First-principles data

Formula	Space group	System	Method	Remark	Result
Hg2ZnS3	Cmc21	interstitial S, in the growth that favours it most	r2SCAN with HSE06 band edges	-	formation energy with Fermi level at valence band top (charge +2) 0.43 eV; formation energy with Fermi level at valence band top (charge +1) 0.93 eV; formation energy with Fermi level at valence band top (charge 0) 1.44 eV
CuAsO₄	#12	Cl dopant on an O site (ClO), chemical potentials from equilibrium with the compound's decomposition products, position 4i, (x, y, z) = (0.15, 0, 0.59)	r2SCAN+rVV10 with HSE06 band edges	further charges may be stable	formation energy with Fermi level at valence band top (charge +1) 0.99 eV
ErKO₂	#166	Cl dopant on an O site (ClO), Δμ at the growth limit of lowest defect ΔH_f	r2SCAN with HSE06 band edges	further charges may be stable	formation energy with Fermi level at valence band top (charge 0) 4.54 eV
In₂Ba₃O₆	#139	O interstitial (Oᵢ), Δμ at the growth limit of lowest defect ΔH_f	r2SCAN with HSE06 band edges	further charges may be stable	formation energy with Fermi level at valence band top (charge 0) 1.61 eV; formation energy with Fermi level at valence band top (charge -1) 1.88 eV; formation energy with Fermi level at valence band top (charge -2) 2.63 eV